ScMgNO (Pmma, #51) | PBEsol | direction-averaged hole mass m$_h$ (harmonic mean): 0.557 m₀ | VRH shear modulus G: 62.23 GPa | VRH-averaged elastic modulus E: 162.8 GPa | VRH Poisson's ratio: 0.308 | longitudinal wave velocity of the polycrystalline aggregate: 8.161 km/s
UBC (Cmcm) | r2SCAN | ρλ figure of merit along the worst transport axis: 26.8 ×10⁻¹⁶ Ω m²
Au3Sn2Sb2 (C2/m), (20-1) surface, ending in Sn over AuSb | r2SCAN+rVV10 | directionally averaged tensile surface stress: 0.9 N/m
Cu$_2$Pt$_4$Fe$_3$ (C2/m, #12) | r2SCAN | net spin moment: 1.21 Bohr magnetons per atom